DFT results

Pt$_{3}$Ge (101) (I4/mcm) deposited on BaGeO$_{3}$ (001) (P2$_{1}$2$_{1}$2$_{1}$) by r2SCAN+rVV10 => minimum interfacial distance 1.91 Å, interface dipole potential step ΔV 2.29 eV
Ti$_{2}$ZrHfP$_{2}$ (space group No. 107) by r2SCAN => ω$_{p}$,mid/ω$_{p}$,max (principal values) 1, solar absorptance of a flat surface 43 %, light transmittance τ$_{v}$ of a layer of thickness 200 nm under daylight illumination 0.00 %, −Re(ε)/Im(ε) at a wavelength of 555 nm 0.00, reflectance at 555 nm 51 %, difference in reflectivity between polarization directions at a wavelength of 555 nm 4 points
AlInRh$_{4}$Fe$_{2}$ (space group No. 123) by r2SCAN => G 91.3 GPa, Young's modulus 238 GPa, ν 0.30, calculated density 9.77 g/cm^3, B 202 GPa, A^U 0.55
GaInBi$_{2}$O$_{6}$ (space group No. 14) by r2SCAN => 11 component of the elastic stiffness tensor in Voigt notation 251 GPa, 12 component of the elastic stiffness tensor in Voigt notation 129 GPa, 13 component of the elastic stiffness tensor in Voigt notation 130 GPa, 22 component of the elastic stiffness tensor in Voigt notation 216 GPa, 23 component of the elastic stiffness tensor in Voigt notation 117 GPa, 33 component of the elastic stiffness tensor in Voigt notation 242 GPa
CaPtTeO6 (space group P312) by r2SCAN => valence-band separation E$_{v1}$ − E$_{v2}$ 0.09 eV
C3H2N6O2 (space group P212121) by r2SCAN+rVV10 shifted to the HSE06 gap => static refractive index n(0) 1.72, optical permittivity ε$_{opt}$ 2.97, real refractive index (589 nm) 1.76, optical birefringence (λ → ∞) 0.236, optical birefringence at 589 nm 0.252, Abbe number (ν$_{d}$) 32
SnZn$_{2}$SiAs$_{4}$ (space group No. 121), positive charge carriers (holes) by HSE06 + spin-orbit coupling => thermopower S with 1e+18 carriers/cm³ at 900 K 277 μV K⁻¹, thermopower S with 1e+19 carriers/cm³ at 900 K 424 μV K⁻¹, thermopower S with 1e+20 carriers/cm³ at 900 K 248 μV K⁻¹, thermopower S with 1e+21 carriers/cm³ at 900 K 113 μV K⁻¹
Cu$_{5}$Pd$_{4}$Ni$_{4}$ (space group No. 87) by r2SCAN => main component V$_{zz}$ of the EFG tensor at Ni -3.29 ×10²¹ V/m², Ni-site field-gradient asymmetry parameter 0.49, unsigned quadrupole coupling constant (QCC) of Ni 12.9 MHz, highest-frequency Ni NQR line 6.71 MHz, main component V$_{zz}$ of the EFG tensor at Pd 2.43 ×10²¹ V/m², Pd-site field-gradient asymmetry parameter 0.71
Tb5ThAs6 (space group C2/m) by r2SCAN+rVV10 => volume per atom 25.0 Å^3/atom
AgRb$_{4}$H$_{5}$ (space group No. 166) by optB88-vdW => volume per atom 21.8 Å^3/atom
Sr$_{4}$LaO$_{10}$B$_{3}$ (space group No. 8), at 300 K by r2SCAN => 90% thermal conductivity accumulation frequency 186 cm^-1
La$_{5}$O$_{2}$NS$_{4}$ (space group No. 12) by r2SCAN => percent change in lattice parameter a per 1% change in volume 0.31, per cent change in b-axis length for a unit-cell volume change of 1 per cent 0.22, percent c-axis strain at 1% volumetric strain 0.44